Calculated properties

Calculations on Pb3ZnSTe3 in R3m, rhombohedral (in the Pb3CdSTe3 lattice) with HLE17 (remark: doubtful: a control may not isolate what it is meant to, or may not be quite as described) yield a calculated smallest direct gap of 1.058 eV.
Calculations on Cd4HgS5 in R-3m, rhombohedral with DFT-HSE06 yield a calculated smallest direct gap of 0.812 eV.
With evGW@r2SCAN, we obtain for Ag2AlInS2Te2 in C2, monoclinic a calculated smallest direct gap of 1.810 eV.
Calculations on Pb2Mg4SSe5 in P3m1, trigonal with DFT-PBEsol yield a calculated smallest direct gap of 1.462 eV.
With r2SCAN0, we obtain for Al2NP in R3m, rhombohedral (at p = 5 GPa) a calculated smallest direct gap of 1.287 eV.
With HSE06@PBE, we obtain for MgCdHgS3 in P3m1, trigonal a calculated smallest direct gap of 1.710 eV.
Calculations on Sn4GeTe5 in I4 with DFT (LDA) yield a calculated smallest direct gap of 0.230 eV.
Calculations on ilmenite-type ZnSiO3 in R-3 (-2.25% uniaxial strain along [1-100], other dimensions held) with DFT (LDA) yield a calculated smallest direct gap of 4.307 eV.